According to r2SCAN+rVV10, Rb₃KTl₂I₆ (#12) has an average volume of rubidium atoms by Bader partitioning of 30.4 Å3, an average volume of potassium atoms by Bader partitioning of 23.1 Å3, an average volume of thallium atoms by Bader partitioning of 34.7 Å3 and an average volume of iodine atoms by Bader partitioning of 59.7 Å3.
According to r2SCAN, Sr₂CuPuS₅ (#36) has an average volume of strontium atoms by Bader partitioning of 18.6 Å3, an average volume of copper atoms by Bader partitioning of 12.8 Å3, an average volume of plutonium atoms by Bader partitioning of 18.5 Å3 and an average volume of sulfur atoms by Bader partitioning of 28.6 Å3.
At the r2SCAN+U level, K₂Cu₃(SeO₃)₄ (#2) shows an average volume of potassium atoms by Bader partitioning of 19.3 Å3, an average volume of copper atoms by Bader partitioning of 10.1 Å3, an average volume of selenium atoms by Bader partitioning of 15.0 Å3 and an average volume of oxygen atoms by Bader partitioning of 14.9 Å3.
According to r2SCAN, LiVOsSi (#216) has an average volume of lithium atoms by Bader partitioning of 2.8 Å3, an average volume of vanadium atoms by Bader partitioning of 10.2 Å3, an average volume of osmium atoms by Bader partitioning of 22.6 Å3 and an average volume of silicon atoms by Bader partitioning of 14.4 Å3.